AgCuZnSiTe₄(102) surface in I4̄ was studied in r²SCAN+rVV10, where its surface energy equals 0.52 J/m2.